## WCo2Ni (space group I4/mmm, #139)
r2SCAN results
largest spin moment within a sphere: 1.13 μB

## junction between InAlSb (In fraction 0.5625) and InAsSb (Sb fraction 0.6875), strained to InAs0.3125Sb0.6875 (001)
HSE06 with spin–orbit coupling results
remark: a layer has next to no gap
electron barrier from the first layer into the second: -0.842 eV
hole barrier from the first layer into the second: -0.069 eV
theoretical first layer's gap: 0.849 eV
theoretical second layer's gap: -0.062 eV

## WHfZrO6 (space group P312, #149)
rMS-RPBEl results
volume: 12 Å³/atom

## MoIrZn (space group P4mm, #99)
r2SCAN results
electrons per atom (filled shells, Mo 4d): 5.3
band centre from the Fermi level (filled shells, Mo 4d): -2.85 eV
electrons per atom (filled shells, Ir 5d): 7.9
band centre from the Fermi level (filled shells, Ir 5d): -3.45 eV
electrons per atom (filled shells, Zn 3d): 10
band centre from the Fermi level (filled shells, Zn 3d): -7.67 eV

## CaCoZn (space group Cm, #8)
r2SCAN results
magnetisation: 0.28 T
spin polarisation at Fermi level: 32 %

## LaAlF6 (space group Fm-3m, #225)
r2SCAN with spin–orbit coupling results
r2SCAN gap with the coupling: 7.20 eV

## Cs2TlFeO4 (space group I-4)
r2SCAN+U results
remark: has imaginary modes; without LO-TO splitting
top optical phonon: 647 cm-1

## HfAu4 (space group I4/m), +1% uniaxial strain along [001]
r2SCAN results
volume: 18 Å³/atom

## CaHfO3 (calcium hafnate) (space group Cmcm, #63)
r2SCAN results
electron density of states mass: 0.76 m_e
effective density of conduction states at 300 K: 1.7e+19 per cm³
distance to the next conduction band: 0.27 eV
hole mass: 1.4 m_e
hole density of states mass: 3.2 m_e
effective density of valence states at 300 K: 1.4e+20 per cm³

## TmMgGa (space group P-62m, #189)
r2SCAN results
interband ε2 (3 eV): 12
interband ε2 (5 eV): 6.9

## Bi2SnF8 (space group C2/m, #12)
r2SCAN results
remark: elastically unstable
density: 7.21 g/cm³

## MoO2(OH)2·H2O (space group Pc, #7)
r2SCAN+rVV10 results
electron mass (along c): 0.60 m_e
electron mass (along b): 2.1 m_e

## ML TiS3 supported on Ag(100)
r2SCAN+rVV10 with HSE06 band edges results
remark: this method failed a lab check: a barrier's change between two contacts, against spectra
electron barrier: 0.16 eV
hole barrier: 0.955 eV

## Pb2CeCl8 (space group C2/m)
r2SCAN+rVV10 results
hole mass (at 8° from [10−1]): 1.8 m_e
hole mass (at 30° from [101]): 11 m_e
hole mass (along b): 17 m_e

## HgFeF6 (space group P-1)
r2SCAN+U results
theoretical least direct gap: 1.02 eV
theoretical band gap with spin-orbit coupling: 0.86 eV

## TiCuAl2 (space group P4/mmm, #123), with the lattice vectors of TiPtAl2
r2SCAN results
bulk modulus: 103 GPa